Computed values

Compound, Symmetry, System, measured, Theory, Result
KPbAsCl6, #149, -, -, r²SCAN+rVV10, calculated least direct gap 3.30 eV; calculated band gap with spin-orbit coupling 3.09 eV
4H-aluminium nitride, -, -, "AlN (4H, P63mc): band gap 5.9 eV (film, 298 K, approximate value, epitaxial layer on 4H-SiC, reflectance spectra)", HSE06, calculated least direct gap 5.57 eV; calculated band gap with spin-orbit coupling 5.31 eV
C7H4ClFO, P21/c, -, -, HSE06, calculated least direct gap 4.15 eV; calculated band gap with spin-orbit coupling 4.11 eV
Na5CuO2Se, #123, -, -, HSE06, calculated least direct gap 3.20 eV; calculated band gap with spin-orbit coupling 2.85 eV
C17H16ClN3O2, #2, -, -, HSE06, calculated least direct gap 2.86 eV; calculated band gap with spin-orbit coupling 2.83 eV
BaTi4N6, #63, -, -, HSE06, calculated least direct gap 1.31 eV; calculated band gap with spin-orbit coupling 1.07 eV
Na2CoH5, #123, -, -, HSE06, calculated least direct gap 2.80 eV; calculated band gap with spin-orbit coupling 2.66 eV
YScTeO6, #163, -, -, HSE06, calculated least direct gap 5.35 eV; calculated band gap with spin-orbit coupling 5.36 eV; calculated least direct gap with spin-orbit coupling 5.36 eV
K2MgSnTe4, I-42m, -, -, r²SCAN+rVV10, calculated least direct gap 1.34 eV; calculated band gap with spin-orbit coupling 1.10 eV
RbTlCl2F2, Cmcm, -, -, HSE06, calculated least direct gap 3.68 eV; calculated band gap with spin-orbit coupling 3.49 eV; calculated least direct gap with spin-orbit coupling 3.69 eV
Be13C5N2, #119, -, -, HSE06, calculated least direct gap 2.36 eV
zinc telluride, #216, -, "band gap 2.25 eV (sphalerite, at Γ), band gap 2.28 eV (cubic, 300 K, direct), density 5.636 g/cm³ (zincblende)", HSE06+D3, calculated least direct gap 2.43 eV; calculated band gap with spin-orbit coupling 2.12 eV; density 5.81 g/cm³; energy above competing phases -322 meV/atom
EuCdGeSe4, #40, on the r2SCAN+rVV10 structure, band gap 2.25 eV (orthorhombic), B3LYP, calculated least direct gap 1.71 eV
tritin tetraoxide, #55, -, Sn3O4 (phase not stated): optical gap 2.62 eV (hydrothermally grown microspheres), r2SCAN, calculated least direct gap 1.42 eV; calculated band gap with spin-orbit coupling 1.33 eV
CuAlGeSe4, #82, -, CuAlGeSe4 (tetragonal): band gap 2.25 eV, HSE06, calculated least direct gap 2.09 eV; calculated band gap with spin-orbit coupling 2.00 eV
Cs2Ti(IO3)6, #148, -, -, HSE06, calculated least direct gap 4.19 eV; calculated band gap with spin-orbit coupling 4.03 eV; calculated least direct gap with spin-orbit coupling 4.15 eV